Calculations on AuAsS [Pca21, no. 29] with HSE06 with spin-orbit coupling yield a spin splitting at the conduction edge in HSE06 of 56 meV, a band gap with spin-orbit coupling in HSE06 of 0.75 eV, a spin splitting at the valence edge in HSE06 of 31 meV, an excess of the least direct gap over the band gap with spin-orbit coupling in HSE06 of 0.30 eV and a valley splitting of the valence edge in HSE06 of 31 meV.